DFT results

compound	space group	method	result
AgHgAsO4	Cmcm	DFT-r2SCAN	unit cell volume 395.6 Å³; number of formula units Z 4
Cs2TlCl3	Immm	r2SCAN+SOC	volume of the conventional unit cell 472.4 Å³; number of formula units Z 2
Mg2PdNi	P4/mmm	DFT (LDA)	volume of the unit cell (Z = 1) 56.44 Å³; volume per atom 14.11 Å³
BaGaAlS4	P4/nbm	DFT-r2SCAN	cell volume V (14 atoms) 363.4 Å³; volume per atom 25.96 Å³
stannite Ag2CdGeSe4	-	r2SCAN+rVV10	unit-cell volume 415.8 Å³; number of atoms in the cell 16
Cs2YbBr4	I4/mmm	DFT-HSE06	unit cell volume (14 atoms) 582.2 Å³; volume per atom 41.59 Å³
Cd2SiS4	I-42m	DFT-r2SCAN	conventional cell volume 346.8 Å³; number of formula units Z 2
Tl2PuCl6	C2/m	r2SCAN+U	unit cell volume (Z = 2) 557.5 Å³; volume per atom 30.97 Å³
K2CuSbCl6	Fm-3m	r2SCAN+rVV10	unit-cell volume 1052 Å³; number of formula units Z 4
Ti(NO3)4	P21/c	r2SCAN+rVV10	cell volume (68 atoms) 828.9 Å³
Hg3Zn3Se4Te2	P3m1	DFT-PBEsol	cell volume V (Z = 1) 329.5 Å³
RbAg7Fe2O6	C2/m	PBE+U	cell volume 530.9 Å³; number of atoms in the cell 32